Calculated properties

compound  symmetry  theory  result
TaMoCo₄ intermetallic  P3̄m1  r²SCAN with spin–orbit coupling  m_orb(Ta) for M ∥ c -0.023 μB; orbital moment of Ta for a-axis magnetisation -0.015 μB
Nb₂FePt₉ intermetallic  P4/mmm  r²SCAN with spin–orbit coupling  m_orb(Nb) for M ∥ c -0.002 μB; orbital moment μ_L of Nb for b-axis magnetisation -0.001 μB
YMnCoB₂ (yttrium manganese cobalt boride)  I4̄m2  r²SCAN with spin–orbit coupling  m_orb(Co) for M ∥ c 0.016 μB; orbital moment of Co for a-axis magnetisation 0.018 μB
VNi₂Pt₂ intermetallic  C2/m  r²SCAN with spin–orbit coupling  orbital moment μ_L of Pt for b-axis magnetisation 0.028 μB
Ir₂MnGa intermetallic  P4/mmm  r²SCAN with spin–orbit coupling  orbital moment μ_L of Ga for b-axis magnetisation 0.000 μB; m_orb(Ga) for M ∥ c 0.003 μB
Ba1 Mn1 O2 Se1  Cmcm  r²SCAN with spin–orbit coupling  orbital moment of Mn for a-axis magnetisation 0.004 μB; orbital moment of O for a-axis magnetisation 0.002 μB; orbital moment of Se for a-axis magnetisation 0.020 μB
Rh2NiSi  Fm-3m  r²SCAN with spin–orbit coupling  Ni orbital moment for magnetization along [1 1 1̄] 0.074 μB; Ni orbital moment for magnetization along [1 1̄ 0] 0.057 μB
TiCrRuGa intermetallic  F4̄3m  r²SCAN with spin–orbit coupling  orbital moment of Ti for a-axis magnetisation -0.010 μB; orbital moment of Ru for a-axis magnetisation -0.002 μB
CaCu5-type LaNi₅  -  r²SCAN with spin–orbit coupling  m_orb(La) for M ∥ c -0.004 μB
orthorhombic MnNiGe  Pnma  r²SCAN with spin–orbit coupling  orbital moment of Ni for a-axis magnetisation 0.004 μB; orbital moment μ_L of Ni for b-axis magnetisation 0.000 μB
Mn₃GaC (manganese gallium carbide)  Pm3̄m  r²SCAN with spin–orbit coupling  m_orb(C) for M ∥ c -0.002 μB; orbital moment of C for a-axis magnetisation 0.000 μB
Mo2CrIr5  Amm2  r²SCAN with spin–orbit coupling  orbital moment of Cr for a-axis magnetisation 0.070 μB
FeCoAlGe (iron cobalt aluminum germanide)  P4mm  r²SCAN with spin–orbit coupling  m_orb(Fe) for M ∥ c 0.002 μB; m_orb(Co) for M ∥ c 0.019 μB; orbital moment of Fe for a-axis magnetisation 0.008 μB
Al2 Co1 Hf2 Ir2 Mg1  P4̄m2  r²SCAN with spin–orbit coupling  m_orb(Co) for M ∥ c 0.048 μB
Ni2FeS4  Fd-3m  r²SCAN with spin–orbit coupling  orbital moment of Ni for a-axis magnetisation 0.045 μB; orbital moment of Fe for a-axis magnetisation 0.037 μB
NbFe₈Al₃ intermetallic  P3m1  r²SCAN with spin–orbit coupling  m_orb(Nb) for M ∥ c -0.022 μB; orbital moment of Nb for a-axis magnetisation -0.019 μB
NiMn₂S₄ (nickel manganese sulfide)  Fd3̄m  r²SCAN with spin–orbit coupling  orbital moment of Ni for a-axis magnetisation 0.076 μB
clinopyroxene NaCrGe₂O₆  -  r²SCAN with spin–orbit coupling  orbital moment μ_L of Cr for b-axis magnetisation -0.029 μB
CsK₂CoO₂ (cesium potassium cobalt oxide)  I4/mmm  r²SCAN with spin–orbit coupling  Co orbital moment for magnetization along [110] 0.064 μB
WNi₄Pt intermetallic  F4̄3m  r²SCAN with spin–orbit coupling  orbital moment of W for a-axis magnetisation 0.015 μB; orbital moment of Ni for a-axis magnetisation 0.017 μB
TiCoPt₂ intermetallic  P4/mmm  r²SCAN with spin–orbit coupling  m_orb(Co) for M ∥ c 0.050 μB; orbital moment of Ti for a-axis magnetisation 0.010 μB
Y₂ScVO₆ (yttrium scandium vanadium oxide)  R3  r²SCAN with spin–orbit coupling  orbital moment μ_L of V for b-axis magnetisation -0.036 μB
NbV₂Se₆ (niobium vanadium selenide)  C2/m  r²SCAN with spin–orbit coupling  orbital moment μ_L of Nb for b-axis magnetisation -0.005 μB; orbital moment μ_L of V for b-axis magnetisation -0.022 μB
Heusler Cu₂MnIn  -  r²SCAN with spin–orbit coupling  orbital moment of Cu for a-axis magnetisation 0.004 μB; orbital moment of Mn for a-axis magnetisation 0.005 μB